Simulation summary

[r2SCAN meta-GGA] Cu3RhF9 (Cc): energy above the convex hull = 118 meV atom⁻¹, cohesive energy per atom = 3.63 eV per atom, ρ_calc = 4.73 g cm⁻³
[r2SCAN+rVV10] Br₄Cl₂Cs₂Sn (No. 12): energy above the convex hull = 35 meV atom⁻¹, cohesive energy per atom = 3.07 eV per atom, ρ_calc = 4.30 g cm⁻³, ΔHf (incl. SOC) = -1.562 eV per atom
[r2SCAN+rVV10] C₄H₁₈B₁₂ (No. 15): energy above the convex hull = 48 meV atom⁻¹, cohesive energy per atom = 4.49 eV per atom, ρ_calc = 1.14 g cm⁻³
[r2SCAN+rVV10] AsClHg₃S₄ (No. 186): energy above the convex hull = 8 meV atom⁻¹, cohesive energy per atom = 2.44 eV per atom, ρ_calc = 6.43 g cm⁻³, ΔHf (incl. SOC) = -0.344 eV per atom
[r2SCAN+rVV10] C16H39NaO6Si3 (R3): energy above the convex hull = 253 meV atom⁻¹, cohesive energy per atom = 4.18 eV per atom, ρ_calc = 1.28 g cm⁻³
[r2SCAN meta-GGA] F₈Fr₂Pb (No. 12): energy above the convex hull = 61 meV atom⁻¹, ρ_calc = 4.08 g cm⁻³, ΔHf (incl. SOC) = -2.063 eV per atom
[r2SCAN meta-GGA] SiO2 (Imma): energy above the convex hull = 25 meV atom⁻¹, cohesive energy per atom = 6.45 eV per atom, ρ_calc = 1.67 g cm⁻³; vs experiment: SiO2 (hexagonal): density 2650 kg/m³ (298 K); SiO2 (phase not stated): cohesive energy 1857 kJ/mol (atomisation enthalpy)
[r2SCAN meta-GGA] H₉Li₁₅N₈ (No. 7): energy above the convex hull = 5 meV atom⁻¹, cohesive energy per atom = 3.17 eV per atom, ρ_calc = 1.48 g cm⁻³